Ba$_6$Ag$_2$Al intermetallic (Immm) | r2SCAN | N_5d(E$_F$) of Ba in states/(eV·Ba atom): 0.74 | N_4d(E$_F$) of Ag in states/(eV·Ag atom): 0.022 | N_3p(E$_F$) of Al in states/(eV·Al atom): 0.88
Pt$_6$Ba$_2$GeSb (R$\bar{3}$m) | r2SCAN | N_5d(E$_F$) of Ba in states/(eV·Ba atom): 0.27 | N_5d(E$_F$) of Pt in states/(eV·Pt atom): 0.27 | N_4s(E$_F$) of Ge in states/(eV·Ge atom): 0.070 | N_4p(E$_F$) of Ge in states/(eV·Ge atom): 0.42 | N_5s(E$_F$) of Sb in states/(eV·Sb atom): 0.078 | N_5p(E$_F$) of Sb in states/(eV·Sb atom): 0.16
HfNi$_9$Sn$_2$ intermetallic (P4/mmm) | r2SCAN | N_5d(E$_F$) of Hf in states/(eV·Hf atom): 0.073 | N_3d(E$_F$) of Ni in states/(eV·Ni atom): 0.38 | N_5s(E$_F$) of Sn in states/(eV·Sn atom): 0.026 | N_5p(E$_F$) of Sn in states/(eV·Sn atom): 0.15
Ba$_2$ZnAl$_4$Ge$_3$ (barium zinc aluminum germanide) (P$\bar{4}$m2) | r2SCAN | N_5d(E$_F$) of Ba in states/(eV·Ba atom): 0.26 | N_3d(E$_F$) of Zn in states/(eV·Zn atom): 0.007 | N_3p(E$_F$) of Al in states/(eV·Al atom): 0.22 | N_4s(E$_F$) of Ge in states/(eV·Ge atom): 0.054 | N_4p(E$_F$) of Ge in states/(eV·Ge atom): 0.11